First-principles data

crystal, space group, case, method, lowest optical phonon at the zone centre (negative if imaginary) [cm⁻¹]
ordered Au2SnSe1.5S0.5Te, P1, in the Ag4Sn2Se3STe2 lattice, PBEsol, 28.99